Calculated properties

Cd2TaNbO6 in P3, wavelength: 589
functional: HSE
real part of the complex refractive index at 589 nm from HSE06 bands: 2.12
double refraction at 589 nm calculated from HSE06 hybrid-functional bands: 0.162